Computed values

formula & space group & theory & remark & result \\
\hline
Ca1 O2 Pd1 & C2/m & DFT (r2SCAN) & - & total spin moment 0.00 μB per formula unit \\
Ge1 S1 Te1 & I$\bar{4}$2d & r²SCAN+rVV10 & - & total spin moment 0.00 μB per formula unit \\
Hf1 Mn1 Si2 & Pmn2$_1$ & DFT (r2SCAN) & another spin order may be lower & total spin moment per formula unit 1.86 μB \\
Fe1 Ni2 & I4/mmm & AM05 & - & net magnetic moment 3.8 μB per formula unit \\
K4AmP2S8 & Ibam & r²SCAN+rVV10 & - & magnetic moment 0.00 μB/formula unit \\
Ge1 Hf3 N1 & Cmcm & DFT (r2SCAN) & - & total magnetic moment 0.00 μB per formula unit \\
Ca1 O4 Sr3 & Pm$\bar{3}$m & PBE0 & - & net magnetisation 0.00 μB per formula unit \\
Ag1 Ga1 Mn1 Ni1 & P4mm & DFT (PBE) & another spin order may be lower & magnetic moment per formula unit 3.16 μB \\